Crystal & Space group & Method & Enthalpy of formation [eV atom⁻¹] \\
\hline
HfSSe & P3m1 & rVV10 & -1.5 \\